Simulation summary

NiCr₂O₄ [Fd3̄m]
functional: GGA-PBEsol
unit cell volume: 555.1 Å³
number of formula units Z: 8